Computed values

r²SCAN+rVV10 shifted to the HSE06 gap run on RbAgUS3 (Cmcm) finished: index of refraction along a at a wavelength of 589 nm = 2.58, b-axis refractive index at 589 nm = 2.18, n (E ∥ c, λ = 589 nm) = 2.44
r2SCAN meta-GGA run on Nb3Rh4Zn (Pmma) finished: Re(ε) at 633 nm = -0.35, imaginary part of the dielectric function at 633 nm = 32
r2SCAN meta-GGA run on spinel CuRh2S4 finished: root-mean-square displacement of Cu along one axis at 298 K = 0.096 angstrom, root-mean-square displacement of Rh along one axis at 298 K = 0.079 angstrom, root-mean-square displacement of S along one axis at 298 K = 0.081 angstrom
HSE06 with spin–orbit coupling run on Bi2 Ge3 Te6 (R3m, #160), electron transport finished: absolute Seebeck coefficient S(T = 900 K) at doping level N = 1e+18 cm⁻³ = -20 μV/K, absolute Seebeck coefficient S(T = 900 K) at doping level N = 1e+20 cm⁻³ = -41 μV/K, absolute Seebeck coefficient S(T = 900 K) at doping level N = 1e+21 cm⁻³ = -68 μV/K
r²SCAN+U run on Al1 Ca2 Cr1 O5 (Ima2, #46) finished: density of states effective mass for electrons = 0.96 mₑ, effective conduction band density of states (300 K) = 2.4e+19 per cm³, separation between the lowest conduction band and the next one of the same spin = 0.23 eV, effective mass of holes = 3.1 mₑ, density of states effective mass of holes = 5.5 mₑ, Nv at room temperature = 3.2e+20 per cm³
r²SCAN+U run on F8 In2 Tl1 W1 (C2/m, #12) finished: absolute value of the spin moment μS at the W site (SOC included) = 0.91 Bohr magnetons
r²SCAN+U run on Al6 As4 Ni5 O24 (C2/m, #12) finished: shear modulus G = 94 GPa, modulus of elasticity = 238 GPa
r²SCAN+rVV10 shifted to the HSE06 gap run on Fe1 Rb1 S2 (C2/c, #15) finished: theoretical offset of the absorption onset above the band gap = 0.19 eV, direct absorption onset at α = 10 μm⁻¹ = 3.03 eV, direct optical absorption coefficient α at λ = 589 nm = 0.00 per μm, η_max of an ideal 0.5 μm thick solar cell (direct transitions only) = 8.2 %